First-principles data

C15 Os2Th
functional: DFT (PBE)
unit cell volume: 460.6 Å³
number of formula units Z: 8

silica (Ibam)
functional: r2SCAN meta-GGA
volume of the conventional unit cell (36 atoms): 466.1 Å³
volume per atom: 12.95 Å³

YInSc6N8 (R3m)
functional: r2SCAN meta-GGA
conventional cell volume (hexagonal axes, Z = 3): 572.8 Å³

Mo2W3Ta (Cm)
functional: DFT (PBEsol)
volume of the conventional unit cell (Z = 2): 190.3 Å³
volume per atom: 15.86 Å³

Ti2CaSrO6 (P4/mmm)
functional: rigid-ion Morse (force field)
unit cell volume: 117.3 Å³
number of formula units Z: 1

CdCu2P8 (P1)
functional: r²SCAN+rVV10
volume of the conventional unit cell (Z = 1): 201.3 Å³

NiCdF5 (C2/c)
functional: r²SCAN+U
unit cell volume: 371.0 Å³
number of formula units Z: 4
volume per atom: 13.25 Å³

Co2LiSe2 (P4mm)
functional: r2SCAN meta-GGA
unit cell volume (Z = 1): 89.85 Å³

In6N2AsPSb2 (Cm)
functional: PET-OMAD-S (machine-learned potential)
cell volume V: 597.5 Å³
number of formula units Z: 2
volume per atom: 24.90 Å³

RbNp(PO4)2 (C2/m)
functional: r2SCAN meta-GGA
unit-cell volume: 408.7 Å³
number of formula units Z: 2
volume per atom: 17.03 Å³

LiCdInO3 (C2/m)
functional: r2SCAN meta-GGA
cell volume V (Z = 4): 283.0 Å³

trizinc diantimonide (C2/m)
functional: PET-MAD-S 1.6 (machine-learned potential)
unit-cell volume (Z = 4): 504.9 Å³

ScAlO6H6 (P21)
functional: r²SCAN+rVV10
unit cell volume (Z = 2): 212.0 Å³

Rh7Y4Sb6 (Im-3m)
functional: r2SCAN meta-GGA
volume of the unit cell: 669.1 Å³
number of atoms in the cell: 34
volume per atom: 19.68 Å³

MoPt (Pmma)
functional: rVV10
unit-cell volume (4 atoms): 63.36 Å³

LaHg (Cmcm)
functional: r2SCAN meta-GGA
unit cell volume: 244.0 Å³
number of formula units Z: 4

NbTa2HfC4 (R3m)
functional: r2SCAN meta-GGA
cell volume V (hexagonal axes, Z = 3): 274.8 Å³

InTi3Zr3Hf (P3m1)
functional: r2SCAN meta-GGA
cell volume: 331.0 Å³
number of atoms in the cell: 16

TaTiC2 (P4/mmm)
functional: r2SCAN meta-GGA
cell volume: 42.60 Å³
number of atoms in the cell: 4

InCaB3O7 (Cmme)
functional: HSE06 hybrid DFT
volume of the conventional unit cell: 453.1 Å³
number of atoms in the cell: 48

Sn2Hg2Sr (C2/m)
functional: r2SCAN meta-GGA
cell volume V (Z = 4): 566.6 Å³

NiPdGe (P4/nmm)
functional: HSE06 hybrid DFT
unit-cell volume: 80.32 Å³
number of atoms in the cell: 6

SnSi3 (I-42d)
functional: vdW-DF-cx
conventional cell volume (16 atoms): 300.4 Å³

RbK2Tl3I6 (C2/m)
functional: TPSS
conventional cell volume (Z = 2): 1136 Å³
volume per atom: 47.34 Å³